Simulation summary

- Bi2GeO5 (Cmc21), electrons: r2SCAN + SOC Seebeck coefficient at 900 K and a carrier concentration of 1e+18 cm⁻³ -591 μV K⁻¹, Seebeck coefficient at 900 K and a carrier concentration of 1e+19 cm⁻³ -394 μV K⁻¹, Seebeck coefficient at 900 K and a carrier concentration of 1e+20 cm⁻³ -204 μV K⁻¹, Seebeck coefficient at 900 K and a carrier concentration of 1e+21 cm⁻³ -46 μV K⁻¹
- YIr₃B₂ (101̄0) (P6/mmm), terminated by B over 2 Ir: r²SCAN work function 5.33 eV
- CaAl₂As₂ (R3̄m), temp. 600 K: r²SCAN cubic force at classical thermal amplitudes (% of harmonic) 26, % of heat-carrying phonon scattering from 4ph processes 14, percentage contribution of tunneling to thermal conductivity 3
- Ba₆P₃O (Cmc2₁): r2SCAN+rVV10 first-neighbor distance r(Ba–O) 2.46 angstrom, first-neighbor distance r(Ba–P) 3.19 angstrom
- Nb-terminated niobium diboride (0001) (aluminium diboride structure)/lead(111) interface: r2SCAN+rVV10 work of separation (WoS) 2.79 J/m^2, effective work of adhesion min(W_sep, 2γ_metal) 0.93 J/m^2, Young contact angle θY 0 degrees, interlayer distance at the interface 2.48 angstrom
- Ca4Ag2O (I4/mmm): r²SCAN first-neighbor distance r(Ca–O) 2.33 angstrom, first-neighbor distance r(Ca–Ag) 3.03 angstrom
- MgLaY (I4mm), +2.25% shear, axes [110] and [001]: OFR2 D(E) averaged from about 0.4 eV below to about 0.4 eV above EF 1.243 states/eV per atom
- ScPd15Cu4 (P4/mmm): r²SCAN density of states at the Fermi level 0.95 per eV per atom
- IrAlO₄ (100) (Cmmm), d_slab = 6.2 Å: MACE-MPA-0 (machine-learned potential) γ_surf 1.48 J/m^2
- CuP₂O₆ (C2/c): r²SCAN electron m* (∥ a) 5.1 mₑ, effective mass of electrons along the crystallographic b axis 6.7 mₑ
- Ca₆MnO₈ (Fm3̄m): r²SCAN formation energy -3.01 eV atom⁻¹
- ZrIn₃ (I4/mmm): r²SCAN number of electrons in occupied 4d states per Zr atom 3.3, band center ε_4d − EF of occupied Zr states -2.04 eV, number of electrons in occupied 5s states per In atom 1.1, band center ε_5s − EF of occupied In states -5.94 eV, number of electrons in occupied 5p states per In atom 2.0, band center ε_5p − EF of occupied In states -3.67 eV
- Au3SnP7 (P21/m), interstitial H: DD-RSH-CAM (remark: further charges may be stable) transition level (1-/1+) above Ev 0.32 eV, transition level (1-/1+) below Ec 0.07 eV
- Co3Si (Cmcm): r²SCAN theoretical bandgap energy 0.00 eV; vs expt.: Co3Si (phase not stated): band gap = 0 eV (metallic, no gap)
- TaVO₄ (001) (C2/m), terminated by 2 O over VO: r2SCAN+U directionally averaged tensile surface stress 4.0 N/m
- Co2CrGa (Fm-3m), (110) surface: r²SCAN work function 4.62 eV
- hexagonal CdSe, zirconium substituting for cadmium: DD-RSH-CAM (remark: further charges may be stable) double donor level (1+/2+) above Ev 1.75 eV, double donor level (1+/2+) below Ec 0.36 eV
- glassy N₄₃Si₅₇ (2.510 g/cm3): r2SCAN+rVV10 (remark: a learned potential made the glass) constant-volume specific heat (harmonic approximation, 100 K) 0.206 kJ/(kg K), constant-volume specific heat (harmonic approximation, 150 K) 0.368 kJ/(kg K), constant-volume specific heat (harmonic approximation, 200 K) 0.508 kJ/(kg K), constant-volume specific heat (harmonic approximation, 250 K) 0.623 kJ/(kg K), constant-volume specific heat (harmonic approximation, 300 K) 0.716 kJ/(kg K), constant-volume specific heat (harmonic approximation, 400 K) 0.847 kJ/(kg K)
- Ca₄NiZn (C2/c): r²SCAN abs(CQ) for Zn 3.07 MHz, highest zero-field quadrupole resonance frequency of the Zn nuclei 0.846 MHz
- cadmium germanium arsenide (101) with a zinc tin arsenide (101) overlayer, coincidence cell 2: r2SCAN+rVV10 work of separation (WoS) 1.47 J/m^2, minimum atom–atom separation across the interface 2.45 angstrom, interface dipole 0.16 eV
- CaAg₃Ga₂ (Cmmm): r²SCAN hyperbolic bandwidth 0.00 eV, ⟨ε2^inter⟩ (800–2500 nm) 32
- HfZrSn₂Se₈, freestanding sheet: r²SCAN work function 6.18 eV
- LiCaI₃ (P2₁/m): r2SCAN + SOC hole-band spin splitting 0.00 meV, valence-band spin-splitting strength αv 0.00 eV Å, spin splitting ΔCB 0.00 meV, spin-splitting coefficient αCB 0.00 eV Å
- Au₄Sb (Imma): r²SCAN average Bader charge of Au -0.15 e, average Bader charge of Sb 0.62 e
- amorphous La2Si2O7, Cl on O's site, mean over sites, Fermi level at the valence band's top, against Cl2 molecules and O2 molecules: HSE (remark: this method failed its lab check; a learned potential made the glass; the carrier often lies away from the defect) formation energy for q = 0 4.05 eV, formation energy for q = -1 8.08 eV
- chalcopyrite CuAlSe2 (I-42d): GGA-PBEsol lowest ω_opt(Γ) (< 0 if imaginary) 61.20 cm⁻¹
- NpGa₂ (101̄0) (P6/mmm), terminated by Ga over Np: r²SCAN work function 4.67 eV
- RbMgSbS₃ (P2₁/m): r2SCAN+rVV10 formation energy -1.06 eV atom⁻¹
- largely disordered MgZn electrode on a-ZrO₂, with 2 O/nm² at the interface: r2SCAN with HSE06 band edges (remark: a learned potential made the glass; doubtful) hole injection barrier 4.311 eV
- Cu₂InAlSe₃S (P1), temp. 300 K: r²SCAN wavenumber below which modes carry 50% of the heat in a polycrystal with 100 nm grains 42 cm⁻¹, wavenumber below which modes carry 90% of the heat in a polycrystal with 100 nm grains 73 cm⁻¹
- V₂ZnCu (P4mm): rev-vdW-DF2 D(E) averaged from about 0.2 eV below to about 0.2 eV above EF 0.991 states/eV per atom, mean Fermi velocity ⟨vF⟩ 3.245 10⁵ m/s
- Fr2MnCl4 (I4/mmm), Br substituting for Cl (next to 1 Mn), 1 in 16: r²SCAN theoretical largest eigenvalue gap in the neighborhood of the Fermi level 3.698 eV, theoretical energy gap between occupied and unoccupied states 3.698 eV